Calculated properties

the Mg-Au-Ga compound Mg3Au2Ga (P4/mmm, No. 123) was studied in r²SCAN, where its cell volume per atom equals 17.9 Å³ per atom.
Within r2SCAN+rVV10, the zirconium ruthenium phosphide ZrRuP2 (Cm, No. 8) is found to have a cell volume per atom of 16.4 Å³ per atom.